DFT results

orthorhombic Cs₂WO₄ (Pnma) | r²SCAN | depth of the electron polaron state below the conduction band minimum 2.72 eV | self-trapping energy of the electron polaron 1.06 eV